Simulation summary

Formula	Space group	Case	Functional	Remark	Result
CaLaMo2O8 (calcium lanthanum molybdenum oxide)	I-4, tetragonal	-	r2SCAN+U shifted to the HSE06 gap	-	calculated absorption edge offset above E_g 0.05 eV; photon energy hν at the 10 per micron onset of direct absorption 4.39 eV; 589 nm absorption coefficient due to k-conserving transitions 0.26 per μm; maximum theoretical PV efficiency for a 0.5-micrometer-thick absorber (direct absorption only) 18.7 %
lithium oxide	Fm-3m, cubic	-	r2SCAN with HSE06 band edges	only lower bounds	E_C − E_F at the n-type dopability limit 1.56 eV
LiInSnTe3Se	P1, triclinic	-	mBJ	-	calculated lowest direct bandgap 1.691 eV
FeCoSb6 (iron cobalt antimonide)	C2/m, monoclinic	-	r2SCAN	-	Sb 5p orbital occupancy per atom 3.3; barycentre of the filled part of the Sb 5p band referenced to the Fermi energy -2.98 eV
Al2SeS	R3m, rhombohedral	-	r2SCAN	-	volumetric mass density 2.81 g/cc; energy relative to competing phases 24 meV/atom; cohesive energy E_c 4.08 eV per atom
ZrSnS2Se2	Cm, monoclinic	-	rVV10	-	density of states N(E) averaged over approximately E_F ± 0.2 eV 0.234 states/eV per atom; shear modulus (VRH average) 14.03 GPa; VRH-averaged elastic modulus E 35.68 GPa; ν (Hill average) 0.272
delafossite copper gallium oxide	R-3m, rhombohedral	-	r2SCAN	-	largest phonon frequency in the Brillouin zone 767 cm^-1; zone-center wavenumber ν_LO of the highest longitudinal mode 755 cm^-1; first moment of the normalized phonon density of states 350 cm^-1; Debye characteristic temperature from the first moment of the phonon spectrum 672 K; maximum phonon gap width Δω_max 60 cm^-1; zero-point energy (ZPE) 65.2 meV/atom
arsenopyrite-type FeSbS	-	-	r2SCAN	-	calculated direct band gap with SOC 0.87 eV
antiperovskite Mn3SnN	Pm-3m	-	r2SCAN	-	mean atomic volume 14 A^3/atom
YPdAsO	P4/nmm, tetragonal	-	HSE06	-	calculated band gap 0.0 eV
ZnTe–InAsP (56.25% P) heterointerface, (110) orientation, at the in-plane lattice constant of GaSb	-	-	HSE06 with spin–orbit coupling	this method failed a lab check: barrier for electrons	E_c(InAs0.4375P0.5625) - E_c(ZnTe) -1.440 eV
MgCd4O5 (magnesium cadmium oxide)	I-4, tetragonal	(110)-oriented surface, top layer half a layer of O, then Cd and O, from the bulk band edges	r2SCAN	-	surface ionization potential 5.8 eV
YGe3	Cmcm	-	r2SCAN	-	unscreened free-carrier plasma energy ħω_p 5.26 eV; minimum Drude plasma frequency over polarization directions 2.76 eV; lowest plasmon frequency 16.25 eV; −Re(ε)/Im(ε) at a wavelength of 633 nm 0.45; solar energy absorption of an opaque layer 35 %
K2Sc2Se3 (potassium scandium selenide)	R-3m, rhombohedral	-	r2SCAN	-	total magnetic moment per atom 0.0 μB per atom
Ba-Ag-Zn compound BaAgZn2	Pmmn, orthorhombic	-	r2SCAN	-	σ_abs/V for a small spherical nanoparticle in water at λ = 400–700 nm 30 μm²/μm³; σ_abs/V for a small spherical nanoparticle in water at λ = 700–1350 nm 4.5 μm²/μm³
Ca3Rh(CN)3	P63/m	-	HSE06 with spin–orbit coupling	-	intrinsic a-axis thermopower at 900 K -503 μV/K; undoped thermopower at 900 K with ∇T along c -459 μV/K
RbMgPuBr6 (rubidium magnesium plutonium bromide)	P-31c, trigonal	-	r2SCAN+rVV10	-	energy above the hull (EAH) 50 meV/atom; cohesive energy E_c 3.55 eV per atom; volumetric mass density 4.25 g/cc; spin-orbit-corrected formation energy per atom -1.837 eV per atom
AsTe2	C2/m, monoclinic	-	r2SCAN+D3(BJ)	-	average distance from the Te site to its first coordination shell 2.739 Å
C24H28Co2	P-1, triclinic	-	r2SCAN+rVV10	-	ΔH_f 0.0 eV per atom
NaRhZrO4 (sodium rhodium zirconium oxide)	Imma, orthorhombic	V_O defect, 8h site at (0, 0.05, 0.25)	DD-RSH-CAM	-	E(+/0) - E_VBM 1.55 eV; E_CBM - E(+/0) 3.19 eV; E(0/−) - E_VBM 2.51 eV; E_CBM - E(0/−) 2.23 eV; E(−/2−) - E_VBM 3.84 eV; E_CBM - E(−/2−) 0.90 eV
wurtzite aluminum nitride	-	Hf_Al-Sc_Al complex	PBE0	-	E(+/0) - E_VBM 4.81 eV; E(0/−) - E_VBM 5.58 eV
CsAgBr2 (cesium silver bromide)	P4/nmm, tetragonal	-	PBEsol	-	second-order elastic constant C13 8.82 GPa; second-order elastic constant C33 33.45 GPa; second-order elastic constant C44 3.56 GPa; ν (Hill average) 0.397
In3Se2S2(001) surface	C2/m, monoclinic	13.3 Å thick	HSE06	-	density of states N(E) averaged over approximately E_F ± 0.2 eV 0.174 states/eV per atom
zirconium selenite	P-3m1, trigonal	-	HSE06	-	calculated smallest valence-to-conduction band separation at the same k-point 5.57 eV; calculated band gap with SOC 5.34 eV
Sr4Al6MoO16 (strontium aluminum molybdenum oxide)	I-4m2, tetragonal	n-type carriers	HSE06 with spin–orbit coupling	The electrons are so heavy that they may hop rather than move in bands, which the calculation assumes	thermoelectric power (TEP) at 900 K with doping of 1e+18 per cubic centimetre -747 μV/K; thermoelectric power (TEP) at 900 K with doping of 1e+19 per cubic centimetre -549 μV/K; thermoelectric power (TEP) at 900 K with doping of 1e+20 per cubic centimetre -350 μV/K; thermoelectric power (TEP) at 900 K with doping of 1e+21 per cubic centimetre -145 μV/K
m-zirconium dioxide	-	Mg_Zr-Ti_Zr complex	HSE06	the host may rearrange around Mg_Zr–Ti_Zr(+2); shallow levels aren't counted	highest charge state in which the defect is stable 2 e
Ni2GaSeS2	P1, triclinic	-	r2SCAN	-	elastic stiffness constant C44 26.2 GPa; elastic stiffness constant C55 29.5 GPa; elastic stiffness constant C66 38.1 GPa; elastic stiffness constant C14 -7.6 GPa; elastic stiffness constant C15 14.9 GPa; elastic stiffness constant C16 3.0 GPa
BaAg	Pnma	(102) surface	r2SCAN	-	surface energy per unit area 0.4 J/m2
MgAl2Se4 (magnesium aluminum selenide)	I-42m, tetragonal	-	r2SCAN+rVV10	-	√⟨u²⟩ per Cartesian component for Mg at 0 K 0.060 Å; √⟨u²⟩ per Cartesian component for Al at 0 K 0.053 Å; √⟨u²⟩ per Cartesian component for Se at 0 K 0.045 Å
CdMg4S4Se	I-4m2	-	r2SCAN	without LO-TO splitting	top zone-centre optical mode 401 cm^-1
ScHfN2 (scandium hafnium nitride)	P63/mmc, hexagonal	neutral B_i defect, 32-atom host supercell, chemical potentials taken from the elemental phases	AM05	doubtful: it includes the strain energy of another functional's geometry	E_f 3.7 eV
Ga2Si2O7	C2/m	-	r2SCAN+D3(BJ)	-	total (electronic + ionic) dielectric constant 12